Computed values

Crystal, Space group, Theory, Unit cell volume [Å³], Number of formula units Z
Ag2CdSiTe4, Fmm2, r2SCAN, 1009, 4